Within r2SCAN+U shifted to the HSE06 gap, Na2V3O5(PO4)2 in Pccn is found to have a computed onset above band gap of 0.01 eV, an onset of direct absorption at 10 per μm of 2.55 eV, a direct absorption at 589 nm of 0.00 per μm and an efficiency of an ideal solar cell 0.5 μm thick by direct absorption of 8.6 %. Cs4AuHCl2 in P2/m was studied in r2SCAN+rVV10, where its mean electron effective mass equals 0.56 m_e.